DFT results

MgRuIrSi (F$\bar{4}$3m, cubic)
functional: DFT (r2SCAN)
hull distance: 21 meV per atom
cohesive energy: 5.51 eV/atom
total DOS at the Fermi energy: 0.30 per eV per atom
bare Sommerfeld coefficient: 2.80 mJ/(mol K²)
calculated density: 10.87 g cm⁻³
formation enthalpy with spin-orbit coupling: -0.543 eV/atom

Mg$_2$TiRh$_2$ (Cmmm, orthorhombic)
functional: DFT (r2SCAN)
hull distance: 51 meV per atom
cohesive energy: 4.42 eV/atom
total DOS at the Fermi energy: 0.32 per eV per atom
bare Sommerfeld coefficient: 3.80 mJ/(mol K²)
calculated density: 5.85 g cm⁻³

Dy$_2$Ni$_2$Sn (P4/mbm, tetragonal)
functional: DFT (r2SCAN)
remark: 4f levels left out
hull distance: 20 meV per atom
total DOS at the Fermi energy: 0.55 per eV per atom
bare Sommerfeld coefficient: 6.45 mJ/(mol K²)
calculated density: 9.58 g cm⁻³
formation enthalpy with spin-orbit coupling: -0.606 eV/atom

ScZr$_2$Pd$_9$ (P4/mmm, tetragonal)
functional: DFT (r2SCAN)
hull distance: 0.0 meV per atom
cohesive energy: 5.23 eV/atom
total DOS at the Fermi energy: 0.11 per eV per atom
bare Sommerfeld coefficient: 3.2 mJ/(mol K²)
calculated density: 10.34 g cm⁻³